formula & space group & case & method & remark & result \\
\hline
TaPtNiCu & I-4m2 & - & EAM (force field) & - & min. optical phonon freq. at Γ (imag. as negative) 113.6 1/cm \\
SnAgY2 & Amm2, #38 & - & GGA-PBEsol & - & min. optical phonon freq. at Γ (imag. as negative) 75.49 1/cm; electron-phonon coupling constant λ 0.267; mean free path of electrons at 300 K 4.940 nm \\
NbTaAsP & Pmm2, #25 & (001) in-plane biaxial strain of -1% & r²SCAN & - & min. optical phonon freq. at Γ (imag. as negative) 71.25 1/cm \\
Sn2ZrSe4Te2 & P3m1, #156 & (0001) in-plane biaxial strain of +1.5% & rVV10 & - & min. optical phonon freq. at Γ (imag. as negative) 15.36 1/cm \\
Cu3Au-type Ir3Hf & - & - & HSE & - & min. optical phonon freq. at Γ (imag. as negative) 140.7 1/cm \\
NiTi2La & P4/mmm, #123 & lattice parameters set to LaSc2Ni values & r²SCAN & - & min. optical phonon freq. at Γ (imag. as negative) -55.87 1/cm \\
CuGe2As3 & Imm2, #44 & - & r²SCAN & metallic, and in good metals electrons carry most of the heat; the lattice part leaves out scattering by electrons, so may be too high & min. optical phonon freq. at Γ (imag. as negative) 68.79 1/cm; κ_l,avg (300 K) 18.81 W/m-K; direction-averaged lattice contribution to the thermal conductivity at 300 K with every element isotopically pure 19.26 W/m-K \\
ordered W0.5Mo0.5S2 & P-6m2, #187 & -3% [11-20] uniaxial strain & BEEF-vdW & - & min. optical phonon freq. at Γ (imag. as negative) 15.49 1/cm \\
ordered W0.5Mo0.5O3 & R3m, #160 & at 2 GPa & HSE & - & min. optical phonon freq. at Γ (imag. as negative) -46.61 1/cm \\
Zn4CdS3Te2 & R3m, #160 & (11-20) in-plane biaxial strain of -0.75% & GGA-PBEsol & - & min. optical phonon freq. at Γ (imag. as negative) 26.55 1/cm \\
low cristobalite (SiO2) & - & - & GGA-PBEsol & - & min. optical phonon freq. at Γ (imag. as negative) 45.37 1/cm \\
ZnPtBa2 & Amm2, #38 & - & PET-OMAD-S (machine-learned potential) & - & min. optical phonon freq. at Γ (imag. as negative) 50.18 1/cm \\
Al2Cu3RhNb2 & P3m1, #156 & - & PET-OMat-S (machine-learned potential) & - & min. optical phonon freq. at Γ (imag. as negative) 101.5 1/cm \\
L21 Fe2MnSi & - & -0.75% [001] uniaxial strain & GGA-PBEsol & - & min. optical phonon freq. at Γ (imag. as negative) 248.8 1/cm \\
AlInPAs & P3m1, #156 & at 1 GPa & GGA-PBEsol & - & min. optical phonon freq. at Γ (imag. as negative) 55.73 1/cm; κ_l,avg (300 K) 29.51 W/m-K; 300 K lattice thermal conductivity (LTC) transverse to the c axis 30.45 W/m-K; κ_ph ∥ c at 300 K 27.62 W/m-K; direction-averaged lattice contribution to the thermal conductivity at 300 K with every element isotopically pure 29.58 W/m-K \\
D0a Ni3Nb & - & (010) in-plane biaxial strain of +0.8% & r²SCAN & - & min. optical phonon freq. at Γ (imag. as negative) 137.5 1/cm \\
Sn2Cs2PSb & P3m1, #156 & - & r²SCAN & - & min. optical phonon freq. at Γ (imag. as negative) 34.22 1/cm \\
InSbSe3 & Cmc2_1, #36 & - & rVV10 & - & min. optical phonon freq. at Γ (imag. as negative) 27.07 1/cm \\
ZnCuSb2 & Amm2 & - & GGA-PBEsol & - & min. optical phonon freq. at Γ (imag. as negative) 74.91 1/cm; electron-phonon coupling constant λ 0.508; mean free path of electrons at 300 K 8.683 nm \\
AlCd2AgTe4 & I-42m, #121 & (001) in-plane biaxial strain of -1.5% & r²SCAN & - & min. optical phonon freq. at Γ (imag. as negative) 32.48 1/cm \\
GaInPSb & Pmm2, #25 & uniaxial [100] strain of +3%, laterally clamped & GGA-PBEsol & - & min. optical phonon freq. at Γ (imag. as negative) 32.95 1/cm \\
AlB2-type MgB2 & P6/mmm, #191 & under +4.5% shear between [1-100] and [11-20] & CHGNet 0.3.0 (machine-learned potential) & - & min. optical phonon freq. at Γ (imag. as negative) 222.1 1/cm \\
Al3P2As & P63mc & - & r²SCAN & - & min. optical phonon freq. at Γ (imag. as negative) 52.34 1/cm; κ_l,avg (300 K) 55.44 W/m-K; 300 K lattice thermal conductivity (LTC) transverse to the c axis 66.15 W/m-K; κ_ph ∥ c at 300 K 34.01 W/m-K; direction-averaged lattice contribution to the thermal conductivity at 300 K with every element isotopically pure 55.44 W/m-K \\
AlGa2InSb2As2 & Cm, #8 & -3% [001] uniaxial strain & SevenNet-0 (machine-learned potential) & - & min. optical phonon freq. at Γ (imag. as negative) 50.23 1/cm \\
RuNi & P4/mmm, #123 & lattice parameters set to NiPt values & GGA-PBEsol & - & min. optical phonon freq. at Γ (imag. as negative) 163.0 1/cm \\
BiBaRb & P4/nmm, #129 & - & PET-OMat-S+D3(BJ) (machine-learned potential) & - & min. optical phonon freq. at Γ (imag. as negative) 42.09 1/cm; κ_l,avg (300 K) 1.102 W/m-K; 300 K lattice thermal conductivity (LTC) transverse to the c axis 1.211 W/m-K; κ_ph ∥ c at 300 K 0.883 W/m-K; direction-averaged lattice contribution to the thermal conductivity at 300 K with every element isotopically pure 1.103 W/m-K \\
ScGe2 & Cmcm, #63 & (001) in-plane biaxial strain of -1% & PET-OMat-S (machine-learned potential) & - & min. optical phonon freq. at Γ (imag. as negative) 89.39 1/cm \\
LiNa3Cs2SbAs & Pm, #6 & - & GGA-PBEsol & - & min. optical phonon freq. at Γ (imag. as negative) 30.76 1/cm \\
Hg2ZnAu6Pt3 & Cmm2, #35 & - & r²SCAN & - & min. optical phonon freq. at Γ (imag. as negative) 38.50 1/cm \\
RhCuTe4 & P2/m & +1.6% uniaxial strain along [100], other dimensions held & GGA-PBEsol & - & min. optical phonon freq. at Γ (imag. as negative) 64.97 1/cm \\
AuPt2Ti3 & P4/mmm, #123 & - & PET-OMat-S (machine-learned potential) & - & min. optical phonon freq. at Γ (imag. as negative) 62.34 1/cm \\
ZnPdYLa & F-43m, #216 & - & SOGGA & - & min. optical phonon freq. at Γ (imag. as negative) 51.97 1/cm \\